With r²SCAN, we obtain for InLaCa₂SeS₃ in Pm a cell volume per atom of 26.3 Å³ per atom.
With r²SCAN, we obtain for AuLi₃S₂ in Ibam a highest phonon frequency ω_max of 442 cm-1, a highest LO phonon frequency at Γ of 428 cm-1, a centroid of the phonon DOS of 237 cm-1, a Debye characteristic temperature from the first moment of the phonon spectrum of 455 K, a largest frequency gap in the phonon band structure of 15 cm-1 and a ZPVE of 44.1 meV atom⁻¹.